compound, symmetry, case, functional, remark, result
orthorhombic manganese orthosilicate (Mn2SiO4), Fddd, -, r²SCAN, -, maximum altermagnetic splitting ΔE_max 0.53 eV; average altermagnetic spin splitting 0.131 eV; altermagnetic (AM) stabilisation energy ΔE = min(E_non-AM) − min(EAM) 11.7 meV per magnetic atom
Sc2Hf5Zr5, C2/m, -, r²SCAN, -, Sc 3d projected DOS at the Fermi level (states/eV per Sc atom) 0.99; Hf 5d projected DOS at the Fermi level (states/eV per Hf atom) 1.10; Zr 4d projected DOS at the Fermi level (states/eV per Zr atom) 1.31
trigonal MgHgCdS3, P3m1, on the lattice of MgHgZnS3, PBEsol, without LO-TO splitting, top zone-centre optical mode 419 cm⁻¹
Ca2RuO4, Pbca, at 300 K, r²SCAN, -, cutoff frequency for 50% of the phonon heat transport 72 cm⁻¹; cutoff frequency for 90% of the phonon heat transport 214 cm⁻¹
Mo6MnFeAl4C4, Cm, -, PBEsol, -, unit-cell parameter a 26.55 Å; cell length b 2.971 Å; c lattice constant 5.141 Å; volumetric mass density 7.032 g/cm^3; avg. NN distance rNN 2.201 Å; β angle of the conventional unit cell 101.1 °
rhombohedral ScZn2SbO6, R3, -, PBEsol, -, C13 120.5 GPa; C33 253.0 GPa; C44 73.98 GPa; ν (Hill average) 0.313; longitudinal wave velocity of the polycrystalline aggregate 6.948 km/s; aggregate shear-wave velocity VS 3.622 km/s
Mo2Al, I4/mcm, -, HSE06, without LO-TO splitting, top zone-centre optical mode 525 cm⁻¹
cubic Rb2FeNpO6, Fm-3m, -, HSE06, -, calculated Eg^dir 2.42 eV; calculated band gap including spin-orbit coupling 2.22 eV
orthorhombic La2Y2O4TeSe, Amm2, -, HSE06, -, calculated bandgap energy 2.86 eV
tetragonal Mg5HfPd4, P4/mmm, -, r²SCAN, -, DOS at the Fermi level (SOC included) 0.42 per eV per atom
hexagonal Ti4GeB2P, P-6m2, -, PET-OMat-S (machine-learned potential), -, mean atomic volume 14.0 Å³ per atom
tetragonal YMnRuC2, I-4m2, -, HSE06, -, calculated bandgap energy 0.00 eV
tetragonal Co4Rh, I4/m, "+2% biaxial strain in the (001) plane, other dimensions held", r²SCAN, -, net magnetic moment μ 1.74 μB per atom
monoclinic Th2OsZn, P2_1/m, -, r²SCAN, -, optical absorption per unit volume of a small spherical particle in water between 400 and 700 nm 14 μm²/μm³; optical absorption per unit volume of a small spherical particle in water between 700 and 1350 nm 4.4 μm²/μm³
hexagonal Y3Mg3Pd2Cu, P-62m, -, r²SCAN, -, mean atomic volume 21.5 Å³ per atom
La4ZnSi3, Pmm2, -, r²SCAN, -, elastic constant C11 117 GPa; elastic constant C12 41.7 GPa; elastic constant C13 28.4 GPa; elastic constant C22 105 GPa; elastic constant C23 46.8 GPa; elastic constant C33 103 GPa